Simulation summary

orthorhombic VMo<sub>3</sub>Si<sub>4</sub> (Pmmm) was studied in r2SCAN, where its cell volume equals 110.8 Å³ and its number of atoms in the cell equals 8. Within r2SCAN, monoclinic Ga<sub>2</sub>InAlCu<sub>2</sub>Ag<sub>2</sub>Se<sub>4</sub>Te<sub>4</sub> (C2) is found to have a cell volume of 857.7 Å³ and a number of formula units Z of 2. Ca2SeTe (P4/mmm) was studied in PET-OMAD-S (machine-learned potential), where its cell volume equals 113.4 Å³ and its number of atoms in the cell equals 4. Within EAM (force field), MoSi2-type PdZr<sub>2</sub> is found to have a cell volume of 126.0 Å³, a number of atoms in the cell of 6 and a volume per atom of 21.00 Å³. rhombohedral Ni<sub>4</sub>ScAs<sub>2</sub> (R-3m) was studied in r2SCAN, where its cell volume (hexagonal axes, Z = 3) equals 281.0 Å³ and its volume per atom equals 13.38 Å³. Within r2SCAN, monoclinic FeSi<sub>2</sub> (C2/m) is found to have a cell volume (12 atoms) of 144.5 Å³ and a volume per atom of 12.04 Å³. ZrNb2TaN4 (Cm) was studied in MACE-MPA-0 (machine-learned potential), where its cell volume (16 atoms) equals 180.9 Å³. Within LAK, marcasite-type RuSb<sub>2</sub> is found to have a cell volume of 136.1 Å³ and a number of formula units Z of 2. Within r²SCAN+rVV10, orthorhombic KLaSiC<sub>4</sub>N<sub>8</sub> (P2<sub>1</sub>2<sub>1</sub>2) is found to have a cell volume of 487.8 Å³ and a number of atoms in the cell of 30. Within PBEsol, monoclinic Cd<sub>3</sub>MgSeTe<sub>3</sub> (Cm) is found to have a cell volume of 516.8 Å³ and a number of formula units Z of 2. orthorhombic Na<sub>3</sub>InSe<sub>2</sub> (Pmmm) was studied in r2SCAN (remark: doubtful: the k-mesh, or the interpolation on it, may be too coarse), where its cell volume (6 atoms) equals 188.9 Å³. trigonal Zn<sub>2</sub>SSe (P3m1) was studied in r2SCAN, where its cell volume equals 84.49 Å³ and its number of formula units Z equals 1. Within r²SCAN+U, orthorhombic Hf<sub>2</sub>CoO<sub>5</sub> (Cmcm) is found to have a cell volume (32 atoms) of 427.2 Å³. rhombohedral Ca<sub>4</sub>N<sub>2</sub>HBr (R-3m) was studied in r2SCAN, where its cell volume (hexagonal axes) equals 437.8 Å³, its number of atoms in the cell equals 24 and its volume per atom equals 18.24 Å³. Within r2SCAN, orthorhombic Ga<sub>2</sub>Ir<sub>2</sub>Ca<sub>3</sub> (Pbcm) is found to have a cell volume (28 atoms) of 617.1 Å³. tetragonal GeSnSTe (P4/mmm) was studied in LDA, where its cell volume equals 100.0 Å³ and its number of formula units Z equals 1.